Simulation summary

We ran DFT (r2SCAN) on Ag3Au4Ga (Immm) and found that its resistivity times mean free path along worst axis is 12.3 ×10⁻¹⁶ Ω m².
When TiOsSi (No. 46) is calculated with DFT (r2SCAN), the resistivity times mean free path along worst axis is 62.1 ×10⁻¹⁶ Ω m².